crystal, space group, system, theory, N–host binding energy for a single guest atom [eV], relaxation volume of one N interstitial [Å³], net spin moment change of the simulation cell after inserting one nitrogen atom [μ_B]
MoNiP₂, P6₃/mmc, nitrogen interstitial defect (Nᵢ), r2SCAN meta-GGA, -2.72, 11.1, 0.00